Computed values

[r2SCAN meta-GGA] Au2Ag3 (R-3m): unit cell volume (hexagonal axes) = 260.8 Å³, number of formula units Z = 3
[DFT (PBEsol)] AlCoPtNi (Pmmm): unit-cell volume = 48.86 Å³, number of atoms in the cell = 4
[r²SCAN+U] KFeSi3O8 (P3): unit-cell volume = 192.8 Å³, number of atoms in the cell = 13, volume per atom = 14.83 Å³
[DFT (PBEsol)] Zn2HfGeO6 (R3): unit cell volume (hexagonal axes) = 314.4 Å³, number of atoms in the cell = 30
[MACE-MPA-0+D3(BJ) (machine-learned potential)] Ga2SeS (R3m): unit cell volume (hexagonal axes) = 281.9 Å³, number of formula units Z = 3
[r²SCAN+rVV10] Li2Mn3Te4 (C2/m): unit cell volume = 476.3 Å³, number of atoms in the cell = 18
[BEEF-vdW] MgHfZn (P4/nmm): cell volume = 117.7 Å³, number of formula units Z = 2, volume per atom = 19.62 Å³
[r2SCAN meta-GGA] AuCd-type MoPt: cell volume V = 60.48 Å³, number of formula units Z = 2